Calculated properties

hybrid DFT (HSE06) gives CuLaOS [P4/nmm] a theoretical least direct gap of 2.99 eV, a density of 6.12 g/cm³ and an energy above competing phases of -30 meV/atom. As measured, it has a band gap of 3.1 eV (ZrCuSiAs type, direct) and a density of 6.14 g/cm³ (measured density).
hybrid DFT (HSE06) gives Ca2GaAlO5 [Cmc21] a theoretical least direct gap of 5.41 eV and a theoretical band gap with spin-orbit coupling of 5.23 eV.
hybrid DFT (HSE06) gives NASICON-type Na4Fe2P3O12 a theoretical least direct gap of 0.41 eV.
hybrid DFT (HSE06) gives Mg3P16Te3 [Pmn2_1] a theoretical least direct gap of 1.09 eV and a theoretical band gap with spin-orbit coupling of 1.09 eV.
r2SCAN+U predicts that NpCs2I2Br4 [I4/mmm] has a theoretical least direct gap of 1.86 eV and a theoretical band gap with spin-orbit coupling of 1.66 eV.
hybrid DFT (HSE06) gives GaCl2 [Pnna] a theoretical least direct gap of 5.31 eV, a density of 2.54 g/cm³ and an energy above competing phases of 14 meV/atom. In experiments on it, the density is 2.74 g/cm³.
DFT (r2SCAN) predicts that Ag3LaP2S8 [C2/c] has a theoretical least direct gap of 2.37 eV.
hybrid DFT (HSE06) predicts that KEu2MoO6 [C2/m] has a theoretical least direct gap of 0.09 eV.
hybrid DFT (HSE06) gives Ti3Ca4O10 [I4/mmm] a theoretical least direct gap of 3.87 eV and a theoretical band gap with spin-orbit coupling of 3.39 eV.
hybrid DFT (HSE06) predicts that TiAt2 [P-3m1] has a theoretical least direct gap of 2.52 eV and a theoretical band gap with spin-orbit coupling of 2.22 eV.
r2SCAN+rVV10 gives C14H12CuN4O4 [C2/c] a theoretical least direct gap of 2.53 eV.
DFT (r2SCAN) predicts that TiNb2O7 [Cm] has a theoretical least direct gap of 2.74 eV.
hybrid DFT (HSE06) gives RuFeMg2O6 [R3] a theoretical least direct gap of 2.69 eV.
hybrid DFT (HSE06) gives V4CdO11 [C2/m] a theoretical least direct gap of 3.24 eV.
hybrid DFT (HSE06) predicts that NiP3O9 [Pbcm] has a theoretical least direct gap of 2.47 eV.
hybrid DFT (HSE06) gives InBaCl3 [P2_1/m] a theoretical least direct gap of 4.11 eV and a theoretical band gap with spin-orbit coupling of 4.03 eV.
hybrid DFT (HSE06) predicts that Fr4KLiGa2F12 [R-3m] has a theoretical least direct gap of 8.18 eV, a theoretical band gap with spin-orbit coupling of 7.72 eV and a theoretical least direct gap with spin-orbit coupling of 7.72 eV.
hybrid DFT (HSE06) predicts that C8H16BaN4O9S2 [P-1] has a theoretical least direct gap of 3.99 eV and a theoretical band gap with spin-orbit coupling of 3.96 eV.
r2SCAN+rVV10 gives C34H28CoN4O10 [P-1] a theoretical least direct gap of 0.58 eV.
hybrid DFT (HSE06) predicts that SrScAlTiO6 [R3] has a theoretical least direct gap of 5.09 eV.
hybrid DFT (HSE06) gives YRb2CsF6 [C2/m] a theoretical least direct gap of 8.11 eV and a theoretical band gap with spin-orbit coupling of 7.98 eV.
hybrid DFT (HSE06) gives ScYRbBr6 [P-31c] a theoretical least direct gap of 1.54 eV.
hybrid DFT (HSE06) predicts that TaRuO4 [I4_1md] has a theoretical least direct gap of 1.73 eV.
r2SCAN+rVV10 gives SnBiLiCl6 [P-31c] a theoretical least direct gap of 2.88 eV and a theoretical band gap with spin-orbit coupling of 1.85 eV.
hybrid DFT (HSE06) predicts that CrLi4SiO6 [C2] has a theoretical least direct gap of 2.41 eV.
DFT-PBE gives antifluorite Li2S a theoretical least direct gap of 4.24 eV.
hybrid DFT (HSE06) predicts that Hf2ThO6 [Pbcn] has a theoretical least direct gap of 6.62 eV, a density of 9.57 g/cm³ and an energy above competing phases of 35 meV/atom.
r2SCANh predicts that LuBiS3 [Pnma] has a theoretical least direct gap of 3.07 eV, a theoretical band gap with spin-orbit coupling of 2.31 eV, a density of 6.59 g/cm³ and an energy above competing phases of 23 meV/atom.
DFT (r2SCAN) gives CdBaPF [P4/nmm] a theoretical least direct gap of 1.46 eV.
hybrid DFT (HSE06) gives PbSnTeSe [R3m] a theoretical least direct gap of 0.46 eV.
hybrid DFT (HSE06) predicts that LuLiCs2As2 [Ibam] has a theoretical least direct gap of 2.13 eV and a theoretical band gap with spin-orbit coupling of 1.82 eV.
DFT (r2SCAN) gives MnLa2PbS5 [I4/mcm] a theoretical least direct gap of 1.70 eV.